Computed values

GdSeF (P4/nmm, No. 129) | DFT (PBE) | volume of the unit cell: 111.9 Å³ | number of formula units Z: 2
SrFeIrP2 (I-4m2, No. 119) | DFT (PBEsol) | unit cell volume (Z = 2): 171.6 Å³
LiCoTe2 (P-3m1, No. 164) | DFT (PBE) | unit-cell volume (Z = 1): 81.84 Å³
Hg3ZrSe2Cl6 (P2_1/c, No. 14) | r²SCAN+rVV10 | unit cell volume (24 atoms): 646.3 Å³